DFT results

Calculations on La₄IrGe (lanthanum iridium germanide) in P2₁/m, #11 with r²SCAN yield a D(EF) with spin-orbit interaction of 0.85 per eV per atom.
With r2SCAN+rVV10 and r2SCAN, we obtain for ZrOSCl6 in P21/c an electron polaron coupling constant α of 6.26 and a mean longitudinal optical phonon energy of 35 meV.
With r2SCAN+rVV10, we obtain for Bi2 S6 Sr5 Te2 in P-3m1, #164 a principal component of the electric field gradient at the bismuth site of 1.04 ×10²¹ V/m², a Bi quadrupolar asymmetry parameter ηQ of 0.00, a magnitude of e²qQ/h at the Bi site of 10.7 MHz, a highest NQR transition frequency for Bi of 1.78 MHz, a principal component of the electric field gradient at the tellurium site of -1.71 ×10²¹ V/m² and a Te quadrupolar asymmetry parameter ηQ of 0.00.
Calculations on PrFe(CN)₆·4H₂O in Cmcm, #63 with r2SCAN+rVV10 (remark: 4f levels left out) yield a convex hull distance ΔE_hull of 259 meV per atom, a D_calc of 2.17 g/cc and a M_tot (excl. 4f) of 0.00 μB per formula unit.
With r²SCAN, we obtain for ScAu intermetallic in Cmcm, #63 a free-carrier plasma energy without interband screening of 3.68 eV, a lowest unscreened intraband plasma energy over electric-field directions of 3.00 eV, an energy of the lowest-lying plasmon of 12.09 eV, a plasmonic quality factor −ε1/ε2 at 633 nm of 0.68, a total solar absorptance of an opaque surface of 40 % and a luminous transmittance of a 10 nm thick film of 39 %.
With GGA-PBEsol, we obtain for Ga1 In3 S2 Se1 Te1 in Pm, #6 (superlattice with 3/3 periodicity) a D_calc of 5.657 g/cc, a nearest-neighbor distance averaged over all atoms of 2.530 Å, a unit-cell edge length a of 4.623 Å, a unit-cell edge length b of 4.055 Å, a c-axis lattice parameter of 32.18 Å and a cell angle beta (conventional cell) of 90.09 deg.
Calculations on Tb2SiO4Se in Pbcm with r²SCAN yield a principal component of the electric field gradient at the silicon site of 2.32 ×10²¹ V/m², a Si quadrupolar asymmetry parameter ηQ of 0.13, a principal component of the electric field gradient at the selenium site of 4.24 ×10²¹ V/m² and a Se quadrupolar asymmetry parameter ηQ of 0.78.
Calculations on C₁₆H₁₆O₆ in P-1, #2 with r2SCAN+rVV10 shifted to the HSE06 gap yield a refractive index for 589 nm light polarised at an angle of 19° to the a-axis of 1.51, a refractive index at 589 nm for light polarized at 34° to b of 1.89 and a RI at 589 nm (26° from the c axis) of 1.99.